Simulation summary

Task: estimate the GGA-PBEsol result for AgSnSiAs3 (space group P1).
Answer: volume of the unit cell 294.1 Å³ and number of atoms in the cell 12

Q: What does vdW-DF3-opt1 give for Sc2CF2 (space group P-3m1)?
A: The conventional cell volume (5 atoms) is 61.33 Å³ and the volume per atom is 12.27 Å³.